Calculated properties

- LaFe4B (lanthanum iron boride) (space group No. 191): r²SCAN n(B 2p) per atom summed over filled states 2.8, mean energy of the filled boron 2p states measured from the Fermi level -3.62 eV